HgTaSeS in P3m1 was studied in r²SCAN+rVV10, where its conventional cell volume equals 88.76 Å³ and its number of atoms in the cell equals 4.

Within PET-OMAD-S (machine-learned potential), LiC2HO2 in P-1 is found to have a volume of the conventional unit cell of 118.5 Å³ and a number of formula units Z of 2.

monoclinic Nb$_6$C$_5$ was studied in r²SCAN, where its cell volume V (Z = 2) equals 268.8 Å³ and its volume per atom equals 12.22 Å³.

NaSmSe2 in R-3m was studied in PBE, where its cell volume V (hexagonal axes, 12 atoms) equals 325.7 Å³ and its volume per atom equals 27.14 Å³.

Within mBEEF, cesium hexafluorohafnate in P$\bar{3}$m1 is found to have a unit cell volume (Z = 1) of 182.0 Å³ and a volume per atom of 20.23 Å³.

Within revPBE, TiO2 in P3121 is found to have a unit cell volume (Z = 3) of 182.6 Å³ and a volume per atom of 20.29 Å³.

Within PET-OMat-S+D3(BJ) (machine-learned potential), CaMg$_2$As$_2$ (calcium magnesium arsenide) in P$\bar{3}$m1 is found to have a cell volume of 113.2 Å³, a number of atoms in the cell of 5 and a volume per atom of 22.63 Å³.

Within r²SCAN, ordered Cd$_{0.5}$Zn$_{0.5}$Te in Cm is found to have a unit cell volume (16 atoms) of 507.9 Å³.

intermetallic CrFe$_2$Zn in Cmmm was studied in r²SCAN, where its cell volume equals 95.84 Å³ and its number of formula units Z equals 2.

Within PBEsol, K$_7$Ag$_5$Sb$_4$O$_{16}$ in P2 is found to have a unit cell volume (Z = 1) of 490.3 Å³.

Within HSE06, intermetallic TaNbTi in Imma is found to have a unit cell volume of 212.1 Å³ and a number of formula units Z of 4.

intermetallic Co$_3$Pt$_2$Fe$_3$ in R$\bar{3}$m was studied in r²SCAN, where its volume of the conventional unit cell (hexagonal axes) equals 306.4 Å³ and its number of atoms in the cell equals 24.

magnesium silicon nitride in Pmc2$_1$ was studied in r²SCAN, where its volume of the unit cell equals 84.56 Å³, its number of formula units Z equals 2 and its volume per atom equals 10.57 Å³.

intermetallic BaPdHgGa in R3m was studied in PET-MAD-S 1.6 (machine-learned potential), where its unit cell volume (hexagonal axes, 12 atoms) equals 310.0 Å³ and its volume per atom equals 25.84 Å³.

SrIn$_2$NpBr$_8$ (strontium indium neptunium bromide) in P2/m was studied in r²SCAN+rVV10, where its unit cell volume equals 447.2 Å³ and its number of formula units Z equals 1.

Within PBE, PdCo5 in P-6m2 is found to have a conventional cell volume of 70.38 Å³ and a number of atoms in the cell of 6.